Simulation summary

DFT-HSE06 predicts that tetragonal Hf2TaCu in #123 has a unit-cell volume (Z = 1) of 75.75 Å³ and a volume per atom of 18.94 Å³.